r²SCAN+rVV10 run on TlCaScBr6 [P-31c] finished: energy above the convex hull = 29 meV atom⁻¹, E_coh per atom = 3.79 eV atom⁻¹, density = 4.17 g/cm^3, formation energy with SOC = -1.808 eV atom⁻¹
r2SCAN run on Rb2Hf(PO4)2 [P-3] finished: energy above the convex hull = 0.0 meV atom⁻¹, E_coh per atom = 5.71 eV atom⁻¹, density = 4.03 g/cm^3, formation energy with SOC = -2.835 eV atom⁻¹
r²SCAN+U run on SnV3O9 [Cc] finished: energy above the convex hull = 38 meV atom⁻¹, density = 3.28 g/cm^3, formation energy with SOC = -2.220 eV atom⁻¹
r²SCAN+U run on Cs2LiNiF6 [C2/m] finished: energy above the convex hull = 12 meV atom⁻¹, density = 4.45 g/cm^3
r2SCAN run on half-Heusler NbIrSn finished: energy above the convex hull = 0.0 meV atom⁻¹, E_coh per atom = 6.26 eV atom⁻¹, density = 11.24 g/cm^3, formation energy with SOC = -0.647 eV atom⁻¹
r²SCAN+rVV10 run on BiAuS2 [P1] finished: energy above the convex hull = 118 meV atom⁻¹, E_coh per atom = 3.32 eV atom⁻¹, density = 7.25 g/cm^3, formation energy with SOC = -0.104 eV atom⁻¹
r²SCAN+rVV10 run on NaAs2S3 [Cm] finished: energy above the convex hull = 110 meV atom⁻¹, E_coh per atom = 3.17 eV atom⁻¹, density = 2.81 g/cm^3
r2SCAN run on NH4BePO4 [Pna21] finished: energy above the convex hull = 0.0 meV atom⁻¹, E_coh per atom = 4.65 eV atom⁻¹, density = 2.19 g/cm^3